DFT results

HfOTe (P4/nmm)
functional: HSE06
volume of the unit cell (6 atoms): 122.7 Å³

HgCuAgGeS4 (No. 82)
functional: r2SCAN
volume of the unit cell (Z = 2): 342.8 Å³
volume per atom: 21.42 Å³